First-principles data

When theta-CuGa2 (#123) is calculated with MACE-MPA-0 (machine-learned potential), the unit cell volume (Z = 1) is 47.33 Å³.
We ran r2SCAN meta-GGA on NiCu2Zn6 (P-3m1) and found that its unit cell volume (9 atoms) is 114.7 Å³.
When face-centered cubic palladium is calculated with GGA-PBE, the cell volume V (4 atoms) is 61.85 Å³.
When Na2Ga2SnS6 (#122) is calculated with r²SCAN+rVV10, the unit cell volume is 1059 Å³ and the number of atoms in the cell is 44.
We ran GGA-PBEsol on L10 CoNi (#123) and found that its conventional cell volume is 20.77 Å³ and its number of atoms in the cell is 2.
We ran r2SCAN meta-GGA on NiCoVSe4 (#74) and found that its unit-cell volume is 542.9 Å³ and its number of formula units Z is 4.
When SiI3At (#31) is calculated with PET-MAD-S 1.6+D3(BJ) (machine-learned potential), the unit cell volume (10 atoms) is 432.9 Å³.
When HfTaTi2O8 (#12) is calculated with GGA-PBEsol, the unit cell volume is 270.2 Å³ and the number of formula units Z is 2.
We ran r2SCAN meta-GGA on Rb3As5O9 (#157) and found that its cell volume V (17 atoms) is 354.1 Å³.
We ran r²SCAN+rVV10 on CsNb8Si2Te8 (#83) and found that its unit cell volume is 515.3 Å³ and its number of formula units Z is 1.
We ran rVV10 on HfVSeTe3 (#6) and found that its unit cell volume (Z = 1) is 165.9 Å³ and its volume per atom is 27.65 Å³.
When RbNaHF (#129) is calculated with r²SCAN+rVV10, the unit cell volume is 150.1 Å³ and the number of atoms in the cell is 8.
When SrAuZn2Ga (#44) is calculated with r²SCAN+SOC, the volume of the unit cell is 206.4 Å³ and the number of formula units Z is 2.
We ran B3LYP on rutile zinc fluoride (#136) and found that its cell volume V is 72.00 Å³ and its number of formula units Z is 2.
When ZrTlAl2 (P4/mmm) is calculated with DFT-LDA, the unit cell volume (Z = 1) is 74.46 Å³.
When MoIn31Sn16S16 (#3) is calculated with r²SCAN+rVV10, the cell volume V is 1932 Å³ and the number of atoms in the cell is 64.
When In3GaN4 (#160) is calculated with r2SCAN meta-GGA, the unit cell volume (hexagonal axes) is 349.0 Å³ and the number of formula units Z is 3.
When Mg6TiS8 (#225) is calculated with SevenNet-l3i5 (machine-learned potential), the unit cell volume (60 atoms) is 1130 Å³.
When CsTaN2 (I-42d) is calculated with HSEsol, the unit cell volume (Z = 4) is 329.4 Å³ and the volume per atom is 20.59 Å³.
When Ca6RhPd5 (Cmmm) is calculated with r2SCAN meta-GGA, the volume of the unit cell is 507.1 Å³ and the number of formula units Z is 2.
When InTlF6 (#148) is calculated with r2SCAN meta-GGA, the unit-cell volume (hexagonal axes, 24 atoms) is 360.1 Å³ and the volume per atom is 15.00 Å³.
We ran r2SCAN meta-GGA on ZnIrBr6 (R-3) and found that its unit-cell volume (hexagonal axes) is 606.0 Å³ and its number of formula units Z is 3.
We ran SCAN on RuAl7 (#10) and found that its volume of the unit cell (8 atoms) is 121.2 Å³.
When Pd6AgAu3In2 (#8) is calculated with PET-MAD-S 1.6 (machine-learned potential), the conventional cell volume is 397.4 Å³ and the number of formula units Z is 2.
We ran GFN1-xTB (tight binding) on TiO2-II (Pbcn) and found that its unit cell volume is 109.9 Å³, its number of atoms in the cell is 12 and its volume per atom is 9.158 Å³.
When Y3Pd2 (R-3) is calculated with r²SCAN+rVV10, the cell volume (hexagonal axes, 45 atoms) is 1089 Å³.
We ran r²SCAN+rVV10 on MgIn2Te3 (#160) and found that its unit-cell volume (hexagonal axes) is 573.5 Å³, its number of atoms in the cell is 18 and its volume per atom is 31.86 Å³.
When Cd2STe (R3m) is calculated with PBEsol+U, the volume of the unit cell (hexagonal axes, 12 atoms) is 352.2 Å³.
We ran r²SCAN+U on Sc3MoO7 (C2221) and found that its unit cell volume (Z = 4) is 501.6 Å³.
When MnNi6Zn (#123) is calculated with DFT-LDA, the unit-cell volume (Z = 1) is 82.87 Å³.
When HfZr4Zn (P4/mmm) is calculated with GGA-PBEsol, the unit cell volume (6 atoms) is 124.4 Å³.
When AgGeSiP3 (#1) is calculated with HSE06 hybrid DFT, the cell volume (6 atoms) is 120.7 Å³.